First-principles data

[r2SCAN shifted to the HSE06 gap] NbGdO4 in I41/a, #88: refractive index for 589 nm light polarised normal to the c axis = 2.18, index of refraction for c-polarized light (589 nm) = 2.09
[r2SCAN+rVV10 shifted to the HSE06 gap] NpSr2KBr8 in P2/m, #10: direct-transition absorption onset at α = 1 × 10⁴ cm⁻¹ = 5.01 eV, calculated absorption onset energy minus bandgap = 1.23 eV, direct-transition absorption onset at α = 10 × 10⁴ cm⁻¹ = 5.19 eV, absorption coefficient at 589 nm from direct transitions = 0.00 per μm, theoretical maximum power conversion efficiency of a 0.5 μm thick solar cell from direct absorption = 0.0 %
[r²SCAN] Sc6GeSb2Te3 in C2/m, #12: occupation n_5s per Sb atom = 1.6, occupied Sb 5s band centre relative to EF = -10.00 eV, occupation n_5p per Sb atom = 4.0, occupied Sb 5p band centre relative to EF = -3.05 eV, occupation n_5s per Te atom = 1.7, occupied Te 5s band centre relative to EF = -12.46 eV
[r2SCAN+rVV10] C6H8O4 in P-1, #2: effective mass of electrons = 4.50 m₀
[r2SCAN+rVV10] VCrMn2Te6 in R3, #146: volume scaling exponent of the magnetic moment = 0.58, K = 58.0 GPa
[r²SCAN] 4H-SiC, (Ge(Si) + H(i)) complex: charge-state transition level (-/+) referenced to the VBM = 1.37 eV
[r²SCAN] Ru3TaSi2 in P4/mmm, #123: heat of formation = -0.58 eV per atom
[r²SCAN] Sc3Zr3PdTe2 in P-62m: mean Bader charge on scandium atoms = 1.36 e, mean Bader charge on zirconium atoms = 0.66 e, mean Bader charge on palladium atoms = -2.39 e, mean Bader charge on tellurium atoms = -1.85 e
[PET-OMat-S (machine-learned potential)] GaB3P3Sb in Cm: heat of formation = -0.09 eV per atom
[r²SCAN] Cu2PtAl in I-4m2: electric field gradient Vzz at Pt = 0.00 ×10²¹ V/m², electric field gradient Vzz at Al = -0.67 ×10²¹ V/m², ηQ(Al) = 0.00, magnitude of the Al quadrupole coupling constant = 2.39 MHz, highest Al NQR frequency = 0.716 MHz
[r2SCAN+U] BaCaFeF7 in P2/c, at 300 K: wavenumber below which modes carry 50% of the heat in a polycrystal with 100 nm grains = 49 cm⁻¹, wavenumber below which modes carry 90% of the heat in a polycrystal with 100 nm grains = 290 cm⁻¹
[r2SCAN+U] CuBiF5 in C2/c, #15: heat of formation = -2.25 eV per atom
[r²SCAN] Y3Ga8 in C2/m (remark: metallic, and in good metals electrons carry most of the heat): Pugh's ductility index (B/G) = 1.46, longitudinal sound velocity = 4.97 km/s, sound velocity vT (shear mode) = 2.98 km/s, average speed of sound = 3.29 km/s, Debye characteristic temperature = 362 K, minimum lattice thermal conductivity κ_min = 0.83 W m-1 K-1
[r²SCAN] Ga2CoGd in Cmmm, #65, 155Gd Mössbauer effect: Gd Mössbauer isomer shift with respect to a source in SmPd3 = 0.46 mm/s, Gd Mössbauer quadrupole coupling constant e²qQ = 3.62 mm/s, electric field gradient Vzz at Gd = 8.21 ×10²¹ V/m², ηQ(Gd) = 0.20
[PET-OMAD-S (machine-learned potential)] ordered Sc0.5Al0.5N in Cmmm, #65: Voigt–Reuss–Hill shear modulus = 160.4 GPa, Young's modulus (Voigt–Reuss–Hill average) = 386.8 GPa, Poisson's ratio (Hill) = 0.206, longitudinal wave speed cL in a polycrystal = 10.15 km/s, S-wave velocity of the polycrystalline material = 6.178 km/s, Debye temperature (elastic) = 947.0 K
[r2SCAN+rVV10] CH2N5Rb in Pnma, #62: energy above the convex hull = 85 meV per atom, cohesive energy Ec = 4.35 eV per atom, crystallographic density Dx = 2.57 g cm⁻³